PET-OMat-S (machine-learned potential) gives Al3In3SbP2As3 [P31m, #157] a conventional cell volume of 316.4 Å³, a number of atoms in the cell of 12 and a volume per atom of 26.36 Å³.

SevenNet-l3i5 (machine-learned potential) gives Cu3CdO4 [R-3m, #166] a conventional cell volume (hexagonal axes) of 251.2 Å³ and a number of formula units Z of 3.

PET-OMat-S (machine-learned potential) predicts that AgCu3Si2Se6 [P1, #1] has a conventional cell volume (12 atoms) of 267.9 Å³.

PBEsol gives SnAlNi [F-43m, #216] a conventional cell volume (12 atoms) of 203.1 Å³.